Calculated properties

Zn2Sn2As3N (C2) was studied in r²SCAN, where its calculated Eg^SOC equals 0.00 eV.